Simulation summary

La3AlGa4SnO14 (space group P3) by PBEsol => volume of the unit cell (Z = 1) 301.4 Å³, volume per atom 13.11 Å³
NaRhF6 (space group I-4m2) by HSE06 => volume of the conventional unit cell 252.0 Å³, number of atoms in the cell 16
cubic PtPd (space group Fd-3m) by r2SCAN => unit cell volume 483.5 Å³, number of atoms in the cell 32, volume per atom 15.11 Å³
monoclinic In4Al2NP5 (space group Pm) by MACE-MPA-0 (machine-learned potential) => unit-cell volume (Z = 1) 269.2 Å³, volume per atom 22.43 Å³
monoclinic Pd2Ni2In2BiSb (space group Pm) by PBEsol => volume of the conventional unit cell 151.1 Å³, number of atoms in the cell 8
rhombohedral Ta4V3C7 (space group R-3m) by PBE => conventional cell volume (hexagonal axes, Z = 3) 433.8 Å³, volume per atom 10.33 Å³
tetragonal NbMoRu (space group P4/nmm) by HSE06 => unit cell volume (6 atoms) 93.97 Å³
orthorhombic MnSiN2 (space group Pna21) by MACE-MPA-0 (machine-learned potential) => cell volume 177.5 Å³, number of atoms in the cell 16, volume per atom 11.09 Å³
orthorhombic Ca2HfO4 (space group Pbca) by r2SCAN => unit cell volume (28 atoms) 385.0 Å³
Lu2CS (space group R-3m) by PET-MAD-S 1.6 (machine-learned potential) => volume of the conventional unit cell (hexagonal axes) 206.6 Å³, number of formula units Z 3
monoclinic MgBe3O4 (space group P21) by r2SCAN => unit cell volume 250.2 Å³, number of formula units Z 4, volume per atom 7.820 Å³
Heusler TiCu2In (space group Fm-3m) by LDA => cell volume (Z = 4) 225.7 Å³, volume per atom 14.11 Å³
rhombohedral Li2Zn2AlSb (space group R3m) by vdW-DF => unit-cell volume (hexagonal axes, Z = 3) 366.6 Å³
ferroelectric LiTaO3 by MACE-MPA-0 (machine-learned potential) => cell volume (hexagonal axes, 30 atoms) 326.0 Å³
hexagonal RbTe (space group P-62m) by r2SCAN => conventional cell volume (12 atoms) 579.5 Å³
triclinic C7H9Cl3GaN (space group P-1) by r²SCAN+rVV10 => cell volume (Z = 2) 520.4 Å³